Simulation summary

When In3 Pa1 Pd12 [P4/mmm] is calculated with r²SCAN, the formation energy per atom is -0.61 eV per atom.
We ran SCAN on Ga2Si2Se7 [C2/m] and found that its formation energy per atom is -0.25 eV per atom.
When As1 Si1 [R-3m] is calculated with r2SCAN+rVV10, the formation energy per atom is -0.10 eV per atom.
We ran mBEEF on Pt2 Ta3 Ti1 W2 [I4mm] and found that its formation energy per atom is -0.43 eV per atom.
When SrMgGa3 [I-4m2] is calculated with r²SCAN, the formation energy per atom is -0.46 eV per atom.
We ran PET-MAD-S 1.6 (machine-learned potential) on Cd4 Hg2 Se1 Te5 [P3m1] and found that its formation energy per atom is -0.47 eV per atom.
We ran r2SCAN+rVV10 on InPO4·H2O [P-1] and found that its formation energy per atom is -1.91 eV per atom.
We ran r2SCAN+U on Fe1 Ga2 In2 N1 O7 Zn1 [P3m1] and found that its formation energy per atom is -1.71 eV per atom.